First-principles data

Compound, Space group, Theory, Result
SiC3, P-4m2, PET-OMat-S (machine-learned potential), unit-cell volume 32.41 Å³; number of formula units Z 1
monoclinic Zr6ScGa2P3, C2/m, r2SCAN+D3(BJ)-ATM, unit-cell volume (24 atoms) 482.6 Å³
tetragonal Mg4P2O, I4/mmm, MS-PBEl, unit-cell volume 220.7 Å³; number of formula units Z 2
monoclinic KCd2AlF8, P2/m, DFT-r2SCAN, unit-cell volume 169.6 Å³; number of atoms in the cell 12; volume per atom 14.13 Å³
tetragonal CsAuSe, I4/mmm, DFT-HSE06, unit-cell volume 1058 Å³; number of atoms in the cell 24
tetragonal Ni3P, I-4, revTPSS, unit-cell volume (32 atoms) 335.4 Å³
triclinic Li2Pd13, P-1, DFT-r2SCAN, unit-cell volume 219.8 Å³; number of atoms in the cell 15; volume per atom 14.65 Å³
tetragonal Sr3Si2O7, I4/mmm, DFT-r2SCAN, unit-cell volume 265.7 Å³; number of atoms in the cell 24